Computed values

[r2SCAN] Ge3IPSn2 in No. 43: volumetric mass density = 5.44 g cm⁻³, formation energy with respect to competing phases = 176 meV/atom, cohesive energy = 3.22 eV atom⁻¹
[r²SCAN+rVV10] a-(Ta2O5)0.905(HfO2)0.095 (remark: a learned potential made the glass): gravimetric density = 7.657 g cm⁻³, E = 107.378 GPa, average cation CN = 5.785, bond length averaged over all bonds = 1.973 Å, energy of formation from the elements = -3.056 eV atom⁻¹
[r2SCAN] GeMn7 in No. 225: volumetric mass density = 6.253 g cm⁻³, mean nearest-neighbor separation = 2.779 Å, unit-cell parameter a = 7.860 Å, average nearest-neighbor distance at the 12-coordinate Mn site = 2.779 Å
[r2SCAN] CLu3Si in No. 63: volumetric mass density = 9.42 g cm⁻³, formation energy with respect to competing phases = 12 meV/atom, cohesive energy = 5.67 eV atom⁻¹, Fermi-level density of states = 0.37 per eV per atom
[r2SCAN] ordered ScZr0.5Ti0.5Ag4 in No. 139: volumetric mass density = 8.280 g cm⁻³, mean nearest-neighbor separation = 2.874 Å, unit-cell parameter a = 4.959 Å, lattice parameter c = 17.81 Å, average nearest-neighbor distance around Ti (CN = 10) = 2.901 Å, average nearest-neighbor distance around Zr (CN = 10) = 2.912 Å
[r2SCAN] Ge2NbO6 in C2/m: volumetric mass density = 6.10 g cm⁻³, formation energy with respect to competing phases = 46 meV/atom, cohesive energy = 5.61 eV atom⁻¹
[r2SCAN] BaEu2O5Pd in No. 127: volumetric mass density = 7.97 g cm⁻³
[r²SCAN+rVV10] amorphous Sn59Al25Ga16 oxide (remark: a learned potential made the glass): specific mass = 5.81 g cm⁻³
[r²SCAN+rVV10] a-(In2O3)0.311(ZnO)0.519(Ga2O3)0.17 (remark: a learned potential made the glass): gravimetric density = 6.183 g cm⁻³, E = 102.371 GPa, average cation CN = 4.872, bond length averaged over all bonds = 2.051 Å, energy of formation from the elements = -1.755 eV atom⁻¹
[r2SCAN] AlH6Tb in No. 166: volumetric mass density = 4.72 g cm⁻³, formation energy with respect to competing phases = 29 meV/atom
[r2SCAN] Au4InSn in No. 65: volumetric mass density = 14.29 g cm⁻³, mean nearest-neighbor separation = 2.788 Å, unit-cell parameter a = 5.437 Å, b-axis lattice constant = 8.402 Å, lattice parameter c = 5.198 Å, average nearest-neighbor distance at the 12-coordinate Sn site = 3.100 Å
[r2SCAN] B2Mo3N6 in No. 63, spin-unpolarized: volumetric mass density = 6.29 g cm⁻³, cohesive energy = 5.86 eV atom⁻¹
[r²SCAN+rVV10] Bi3SbY4 in No. 221: volumetric mass density = 7.46 g cm⁻³, formation energy with respect to competing phases = 3 meV/atom, cohesive energy = 4.68 eV atom⁻¹, Fermi-level density of states = 0.10 per eV per atom
[r²SCAN+rVV10] a-Ge15Sb34Se51 (at.%) (remark: a learned potential made the glass): gravimetric density = 5.109 g cm⁻³, E = 20.709 GPa, average coordination number Z = 2.740, bond length averaged over all bonds = 2.605 Å, energy of formation from the elements = -0.132 eV atom⁻¹
[r²SCAN+rVV10] amorphous Zn79Sn21 oxide (remark: a learned potential made the glass): specific mass = 5.86 g cm⁻³
[r2SCAN] Tb3Ag3Ga8 in Immm: volumetric mass density = 8.58 g cm⁻³, formation energy with respect to competing phases = -1 meV/atom, Fermi-level density of states = 0.20 per eV per atom